CoPt3Cu4 (C2/m, No. 12) by r²SCAN -> volume of the unit cell (16 atoms) 210.5 Å³
Lu2SnSe (R-3m, No. 166) by GGA-PBEsol -> unit cell volume (hexagonal axes, 12 atoms) 292.8 Å³
cubic HfO2 by WC -> unit cell volume (12 atoms) 128.1 Å³
CaYS2 (P4/mmm, No. 123) by GGA-PBEsol -> unit-cell volume (4 atoms) 84.01 Å³